Calculated properties

* Pd₃Al in No. 221: EAM (force field) volume of the conventional unit cell 60.63 Å³, number of atoms in the cell 4
* Ag3VO4 in Pna21: HSEsol volume of the conventional unit cell 446.7 Å³, number of atoms in the cell 32
* ZrHfSe₃Te in No. 156: r2SCAN+D3(BJ) volume of the conventional unit cell 159.8 Å³, number of atoms in the cell 6
* rocksalt SnAs in No. 225: DFT-PBE volume of the conventional unit cell 195.5 Å³, number of formula units Z 4
* VAgF₇ in No. 11: r2SCAN+U volume of the conventional unit cell (Z = 2) 294.8 Å³
* rocksalt ZrN in No. 225: DFT-r2SCAN volume of the conventional unit cell (Z = 4) 96.48 Å³, volume per atom 12.06 Å³
* Sb₂O₂IBr in No. 8: r2SCAN+rVV10 volume of the conventional unit cell 285.1 Å³, number of formula units Z 2
* Cu₂Al₂S₂TeSe in No. 8: DFT-PBEsol volume of the conventional unit cell 306.1 Å³, number of formula units Z 2
* Sr2MgMoO6 in Fm-3m: DFT-r2SCAN volume of the conventional unit cell (40 atoms) 492.4 Å³
* P2O3 in Fdd2: PET-OMAD-S (machine-learned potential) volume of the conventional unit cell (40 atoms) 713.3 Å³, volume per atom 17.83 Å³
* In4GaSb5 in R3m: PET-OMat-S (machine-learned potential) volume of the conventional unit cell (hexagonal axes) 1059 Å³, number of formula units Z 3
* AlCrMn₂ in No. 123: DFT-r2SCAN volume of the conventional unit cell 57.28 Å³, number of atoms in the cell 4
* Fe5Co4 in I4/mmm: DFT-r2SCAN volume of the conventional unit cell 206.3 Å³, number of formula units Z 2
* Al₂Ga₆P₇As in No. 156: GFN1-xTB (tight binding) volume of the conventional unit cell 356.9 Å³, number of formula units Z 1
* SnPb₂CaTe₄ in No. 10: DFT-PBEsol volume of the conventional unit cell 259.7 Å³, number of formula units Z 1, volume per atom 32.46 Å³
* MnRuP in P-62m: DFT-r2SCAN volume of the conventional unit cell (Z = 3) 120.1 Å³
* Cd₄ZnS₂Se₃ in No. 160: DFT-PBEsol volume of the conventional unit cell (hexagonal axes, 30 atoms) 766.8 Å³
* TaBiCa₂O₆ in No. 225: DFT-HSE06 volume of the conventional unit cell 601.2 Å³, number of formula units Z 4
* PtBaC₃ in No. 191: DFT-r2SCAN volume of the conventional unit cell 163.2 Å³, number of atoms in the cell 10
* C₁₂H₂AgCl₂N₄ in No. 13: r2SCAN+rVV10 volume of the conventional unit cell 525.4 Å³, number of atoms in the cell 42
* MgIn2Se2Te2 in C2: PBE0-1/3 volume of the conventional unit cell (14 atoms) 452.3 Å³
* HfZn₄SiO₈ in No. 82: DFT-PBEsol volume of the conventional unit cell (28 atoms) 347.2 Å³
* PtCr₃ in No. 63: DFT-r2SCAN volume of the conventional unit cell (Z = 4) 228.5 Å³
* NdLa₂O₄ in No. 156: DFT-r2SCAN volume of the conventional unit cell (7 atoms) 140.8 Å³, volume per atom 20.12 Å³